Calculated properties

formula & symmetry & method & remark & result \\
\hline
Ta$_8$N$_{13}$ & C2/m & DFT (r2SCAN) & - & cell volume 1059 Å³; number of atoms in the cell 84 \\
In$_2$AlPSb$_2$ & I$\bar{4}$m2 & r2SCAN+D4 & - & cell volume (Z = 2) 355.4 Å³; volume per atom 29.62 Å³ \\
RuNi$_3$Si$_4$ & R3 & SevenNet-0 (machine-learned potential) & - & cell volume (hexagonal axes) 286.4 Å³; number of formula units Z 3 \\
HfZr$_2$O & C222$_1$ & DFT (r2SCAN) & - & cell volume 282.9 Å³; number of formula units Z 4 \\
ZrVSe$_2$Te$_2$ & Pm & r2SCAN+rVV10 & - & cell volume 155.3 Å³; number of formula units Z 1; volume per atom 25.88 Å³ \\
HgPbF$_4$ & P4/mmm & DFT (LDA) & - & cell volume 88.72 Å³; number of atoms in the cell 6 \\
InS & P6$_3$/mmc & r2SCAN+rVV10 & - & cell volume (Z = 4) 210.2 Å³ \\
Ag$_3$NbS$_4$ & P$\bar{4}$3m & DFT (PBE) & - & cell volume 226.4 Å³; number of formula units Z 1; volume per atom 28.29 Å³ \\
Lu2C3N6 & R32 & DFT (PBEsol) & - & cell volume (hexagonal axes) 495.4 Å³; number of atoms in the cell 33 \\
ScTaO$_4$ & Cmc2$_1$ & DFT (PBEsol) & - & cell volume (24 atoms) 303.8 Å³ \\
LiCaSi2 & Pnma & DFT (r2SCAN) & - & cell volume (16 atoms) 321.6 Å³ \\
La3TiAl2O9 & P-3m1 & MACE-MPA-0 (machine-learned potential) & - & cell volume (15 atoms) 172.2 Å³ \\
La2CoSb3 & P4/nmm & r2SCAN+rVV10 & - & cell volume 338.9 Å³; number of formula units Z 2 \\
BaZnInGa$_2$ & Imm2 & MACE-MPA-0 (machine-learned potential) & - & cell volume (10 atoms) 245.5 Å³ \\
ZrCo$_6$Si$_2$Ge$_4$ & P$\bar{6}$m2 & DFT (LDA) & - & cell volume (Z = 1) 157.8 Å³; volume per atom 12.14 Å³ \\
TiO2 & P6222 & optB86b-vdW & - & cell volume (9 atoms) 179.4 Å³; volume per atom 19.93 Å³ \\
HfSTe & P3m1 & DFT (LDA) & - & cell volume 72.67 Å³; number of atoms in the cell 3 \\
wurtzite LiBr & P63mc & DFT (PBEsol) & - & cell volume (4 atoms) 98.01 Å³ \\
Mg$_2$Y$_2$Cu$_2$AsP$_3$ & Cm & r2SCAN+D3(BJ)-ATM & - & cell volume 380.3 Å³; number of atoms in the cell 20 \\
KGaTe2 & I4/mcm & hybrid DFT (HSE06) & - & cell volume 525.9 Å³; number of formula units Z 4 \\
CSi$_7$ & Amm2 & DFT (LDA) & - & cell volume 272.3 Å³; number of atoms in the cell 16 \\
LiMg$_2$CoO$_4$ & R$\bar{3}$m & r2SCAN+U & - & cell volume (hexagonal axes) 219.8 Å³; number of atoms in the cell 24 \\
CdAlAsSe & R3m & DFT (r2SCAN) & - & cell volume (hexagonal axes, Z = 3) 304.8 Å³; volume per atom 25.40 Å³ \\
MgZnAl & P$\bar{6}$2m & DFT (LDA) & - & cell volume 152.0 Å³; number of atoms in the cell 9; volume per atom 16.88 Å³ \\
Pb$_3$SnSe$_2$Te$_2$ & P4/mmm & GFN1-xTB (tight binding) & - & cell volume (8 atoms) 217.0 Å³ \\
Cs$_5$PtAu$_3$ & Cmcm & DFT (r2SCAN) & - & cell volume 1521 Å³; number of formula units Z 4; volume per atom 42.26 Å³ \\
MnPtSe$_2$S$_2$ & P2/m & r2SCAN+rVV10 & not the ground state & cell volume (Z = 1) 121.4 Å³ \\
Mn$_2$As$_3$P$_5$ & P1 & DFT (PBEsol) & - & cell volume 154.0 Å³; number of formula units Z 1 \\
In5C3P & P63mc & SevenNet-0 (machine-learned potential) & - & cell volume 334.0 Å³; number of atoms in the cell 18 \\
C$_4$O$_6$ & P2$_1$/c & rVV10 & - & cell volume (20 atoms) 222.8 Å³ \\
Cu3N & Pm-3m & HSE06+D3 & - & cell volume (4 atoms) 53.40 Å³ \\
calcite-type FeBO$_3$ & - & DFT (PBE) & - & cell volume (hexagonal axes, Z = 6) 275.1 Å³ \\